crystal & symmetry & theory & remark & result \\
\hline
C$_{4}$H$_{4}$ON$_{2}$S & P-1 & r2SCAN+rVV10 & - & frequency of the highest phonon mode 3236 cm^-1; highest zone-center longitudinal optical phonon frequency 3236 cm^-1; average phonon frequency 1047 cm^-1; equivalent Debye temperature for the first phonon frequency moment 2008 K; largest phonon band gap 1294 cm^-1; zero-point vibrational energy (ZPVE) 194.7 meV per atom \\
Sr$_{3}$CaCoO$_{6}$ & R-3c & r2SCAN+U & - & frequency of the highest phonon mode 571 cm^-1; highest zone-center longitudinal optical phonon frequency 570 cm^-1; average phonon frequency 301 cm^-1; equivalent Debye temperature for the first phonon frequency moment 577 K; largest phonon band gap 0 cm^-1; zero-point vibrational energy (ZPVE) 55.9 meV per atom \\
platinum(IV) fluoride & Fdd2 & r2SCAN & - & frequency of the highest phonon mode 688 cm^-1; highest zone-center longitudinal optical phonon frequency 688 cm^-1; average phonon frequency 318 cm^-1; equivalent Debye temperature for the first phonon frequency moment 610 K; largest phonon band gap 101 cm^-1; zero-point vibrational energy (ZPVE) 59.1 meV per atom \\
Ca$_{9}$O$_{2}$F$_{14}$ & P-3 & r2SCAN & - & frequency of the highest phonon mode 569 cm^-1; highest zone-center longitudinal optical phonon frequency 569 cm^-1; average phonon frequency 261 cm^-1; equivalent Debye temperature for the first phonon frequency moment 500 K; largest phonon band gap 48 cm^-1; zero-point vibrational energy (ZPVE) 48.5 meV per atom \\
NaCuZr$_{2}$F$_{11}$ & P-1 & r2SCAN & - & frequency of the highest phonon mode 675 cm^-1; highest zone-center longitudinal optical phonon frequency 675 cm^-1; average phonon frequency 271 cm^-1; equivalent Debye temperature for the first phonon frequency moment 520 K; largest phonon band gap 14 cm^-1; zero-point vibrational energy (ZPVE) 50.4 meV per atom \\
ilmenite-type NaMgCl$_{3}$ & - & r2SCAN & - & frequency of the highest phonon mode 363 cm^-1; highest zone-center longitudinal optical phonon frequency 363 cm^-1; average phonon frequency 174 cm^-1; equivalent Debye temperature for the first phonon frequency moment 334 K; largest phonon band gap 0 cm^-1; zero-point vibrational energy (ZPVE) 32.4 meV per atom \\
Ba$_{2}$LaAsO$_{6}$ & Fm-3m & r2SCAN & - & frequency of the highest phonon mode 737 cm^-1; average phonon frequency 298 cm^-1; equivalent Debye temperature for the first phonon frequency moment 571 K; largest phonon band gap 83 cm^-1; zero-point vibrational energy (ZPVE) 55.4 meV per atom; gravimetric heat capacity at constant volume (298 K) 0.348 J g⁻¹ K⁻¹ \\
Tb$_{4}$N$_{2}$Se$_{3}$ & C2/m & r2SCAN & - & frequency of the highest phonon mode 682 cm^-1; highest zone-center longitudinal optical phonon frequency 682 cm^-1; average phonon frequency 207 cm^-1; equivalent Debye temperature for the first phonon frequency moment 396 K; largest phonon band gap 115 cm^-1; zero-point vibrational energy (ZPVE) 38.4 meV per atom \\
BaNiCr$_{2}$O$_{8}$ & R-3 & r2SCAN+U & - & frequency of the highest phonon mode 987 cm^-1; highest zone-center longitudinal optical phonon frequency 979 cm^-1; average phonon frequency 397 cm^-1; equivalent Debye temperature for the first phonon frequency moment 762 K; largest phonon band gap 429 cm^-1; zero-point vibrational energy (ZPVE) 73.9 meV per atom \\
SrAu$_{2}$S$_{2}$ & I4$_{1}$/amd & r2SCAN+rVV10 & - & frequency of the highest phonon mode 372 cm^-1; highest zone-center longitudinal optical phonon frequency 372 cm^-1; average phonon frequency 153 cm^-1; equivalent Debye temperature for the first phonon frequency moment 294 K; largest phonon band gap 74 cm^-1; zero-point vibrational energy (ZPVE) 28.5 meV per atom \\
GaVF$_{6}$ & R-3 & r2SCAN+U & - & frequency of the highest phonon mode 677 cm^-1; highest zone-center longitudinal optical phonon frequency 674 cm^-1; average phonon frequency 311 cm^-1; equivalent Debye temperature for the first phonon frequency moment 597 K; largest phonon band gap 32 cm^-1; zero-point vibrational energy (ZPVE) 57.9 meV per atom \\
NaClO$_{4}$·H$_{2}$O & C2/c & r2SCAN & - & frequency of the highest phonon mode 3760 cm^-1; highest zone-center longitudinal optical phonon frequency 3760 cm^-1; average phonon frequency 719 cm^-1; equivalent Debye temperature for the first phonon frequency moment 1379 K; largest phonon band gap 1975 cm^-1; zero-point vibrational energy (ZPVE) 133.7 meV per atom \\
CaNiIn2 & Cmcm & r2SCAN & - & frequency of the highest phonon mode 198 cm^-1; average phonon frequency 130 cm^-1; equivalent Debye temperature for the first phonon frequency moment 249 K; largest phonon band gap 0 cm^-1; zero-point vibrational energy (ZPVE) 24.2 meV per atom; gravimetric heat capacity at constant volume (298 K) 0.293 J g⁻¹ K⁻¹ \\
magnesium phosphate hydroxide & Pnma & r2SCAN & - & frequency of the highest phonon mode 3730 cm^-1; highest zone-center longitudinal optical phonon frequency 3730 cm^-1; average phonon frequency 612 cm^-1; equivalent Debye temperature for the first phonon frequency moment 1174 K; largest phonon band gap 2486 cm^-1; zero-point vibrational energy (ZPVE) 113.8 meV per atom \\
SnGeOF2 & C2/m & r2SCAN+rVV10 & - & frequency of the highest phonon mode 720 cm^-1; highest zone-center longitudinal optical phonon frequency 697 cm^-1; average phonon frequency 236 cm^-1; equivalent Debye temperature for the first phonon frequency moment 452 K; largest phonon band gap 12 cm^-1; zero-point vibrational energy (ZPVE) 43.8 meV per atom \\
monoclinic disilver telluride & - & r2SCAN & may be too low, without LO-TO splitting & frequency of the highest phonon mode 143 cm^-1 \\
Ba$_{4}$Cu$_{3}$ScO$_{9}$ & Pm-3n & r2SCAN & may be too low, without LO-TO splitting & frequency of the highest phonon mode 713 cm^-1 \\
HgCdTeSe & R3m & r2SCAN+rVV10 & may be too low, without LO-TO splitting & frequency of the highest phonon mode 175 cm^-1 \\
Ag$_{4}$AuF$_{5}$ & Immm & r2SCAN & has imaginary modes; may be too low, without LO-TO splitting & frequency of the highest phonon mode 461 cm^-1 \\
LaCeN2 & R-3m & r2SCAN & - & frequency of the highest phonon mode 391 cm^-1; average phonon frequency 202 cm^-1; equivalent Debye temperature for the first phonon frequency moment 388 K; largest phonon band gap 6 cm^-1; zero-point vibrational energy (ZPVE) 37.6 meV per atom; gravimetric heat capacity at constant volume (298 K) 0.297 J g⁻¹ K⁻¹ \\
BaYAgTe$_{3}$ & Cmcm & r2SCAN+rVV10 & - & frequency of the highest phonon mode 180 cm^-1; highest zone-center longitudinal optical phonon frequency 180 cm^-1; average phonon frequency 96 cm^-1; equivalent Debye temperature for the first phonon frequency moment 185 K; largest phonon band gap 0 cm^-1; zero-point vibrational energy (ZPVE) 17.9 meV per atom \\
Ni$_{2}$FePdO$_{6}$ & R3 & r2SCAN+U & may be too low, without LO-TO splitting & frequency of the highest phonon mode 604 cm^-1 \\
Fe3Co & P4/mmm & r2SCAN & - & frequency of the highest phonon mode 326 cm^-1; average phonon frequency 234 cm^-1; equivalent Debye temperature for the first phonon frequency moment 448 K; largest phonon band gap 0 cm^-1; zero-point vibrational energy (ZPVE) 43.5 meV per atom; gravimetric heat capacity at constant volume (298 K) 0.395 J g⁻¹ K⁻¹ \\
CsRbAuSb & P2$_{1}$/m & r2SCAN+rVV10 & - & frequency of the highest phonon mode 185 cm^-1; highest zone-center longitudinal optical phonon frequency 185 cm^-1; average phonon frequency 72 cm^-1; equivalent Debye temperature for the first phonon frequency moment 137 K; largest phonon band gap 26 cm^-1; zero-point vibrational energy (ZPVE) 13.3 meV per atom \\
MgTeO$_{4}$ & Cmmm & r2SCAN & - & frequency of the highest phonon mode 876 cm^-1; highest zone-center longitudinal optical phonon frequency 876 cm^-1; average phonon frequency 417 cm^-1; equivalent Debye temperature for the first phonon frequency moment 800 K; largest phonon band gap 13 cm^-1; zero-point vibrational energy (ZPVE) 77.5 meV per atom \\
YAg(CO$_{3}$)$_{2}$ & C2/c & r2SCAN & - & frequency of the highest phonon mode 1634 cm^-1; highest zone-center longitudinal optical phonon frequency 1629 cm^-1; average phonon frequency 528 cm^-1; equivalent Debye temperature for the first phonon frequency moment 1014 K; largest phonon band gap 293 cm^-1; zero-point vibrational energy (ZPVE) 98.3 meV per atom \\
Ag$_{2}$AuAlF$_{6}$ & C2/m & r2SCAN & - & frequency of the highest phonon mode 666 cm^-1; highest zone-center longitudinal optical phonon frequency 666 cm^-1; average phonon frequency 257 cm^-1; equivalent Debye temperature for the first phonon frequency moment 494 K; largest phonon band gap 9 cm^-1; zero-point vibrational energy (ZPVE) 47.9 meV per atom \\
Li$_{3}$SrMnN$_{3}$ & R-3 & r2SCAN & - & frequency of the highest phonon mode 813 cm^-1; highest zone-center longitudinal optical phonon frequency 813 cm^-1; average phonon frequency 383 cm^-1; equivalent Debye temperature for the first phonon frequency moment 736 K; largest phonon band gap 131 cm^-1; zero-point vibrational energy (ZPVE) 71.3 meV per atom \\
Mg$_{2}$VO$_{3}$(PO$_{4}$) & Cm & r2SCAN & - & frequency of the highest phonon mode 1160 cm^-1; highest zone-center longitudinal optical phonon frequency 1160 cm^-1; average phonon frequency 461 cm^-1; equivalent Debye temperature for the first phonon frequency moment 884 K; largest phonon band gap 158 cm^-1; zero-point vibrational energy (ZPVE) 85.7 meV per atom \\
ZnMoN$_{2}$ & P6$_{3}$/mmc & r2SCAN & - & frequency of the highest phonon mode 739 cm^-1; average phonon frequency 378 cm^-1; equivalent Debye temperature for the first phonon frequency moment 725 K; largest phonon band gap 103 cm^-1; zero-point vibrational energy (ZPVE) 70.3 meV per atom; gravimetric heat capacity at constant volume (298 K) 0.392 J g⁻¹ K⁻¹ \\
SrNiOS & P4/nmm & r2SCAN & - & frequency of the highest phonon mode 487 cm^-1; highest zone-center longitudinal optical phonon frequency 429 cm^-1; average phonon frequency 215 cm^-1; equivalent Debye temperature for the first phonon frequency moment 412 K; largest phonon band gap 0 cm^-1; zero-point vibrational energy (ZPVE) 39.9 meV per atom \\
TlCd(NO$_{2}$)$_{3}$ & R3 & r2SCAN & - & frequency of the highest phonon mode 1383 cm^-1; highest zone-center longitudinal optical phonon frequency 1383 cm^-1; average phonon frequency 437 cm^-1; equivalent Debye temperature for the first phonon frequency moment 839 K; largest phonon band gap 442 cm^-1; zero-point vibrational energy (ZPVE) 81.3 meV per atom \\